At the revPBE level, BaV6O11 (space group P63/mmc, #194) shows a cell volume of 400.0 Å³, a number of atoms in the cell of 36 and a volume per atom of 11.11 Å³.

According to r²SCAN+rVV10, In5As4P (space group P-4m2) has a volume of the conventional unit cell (80 atoms) of 2206 Å³ and a volume per atom of 27.57 Å³.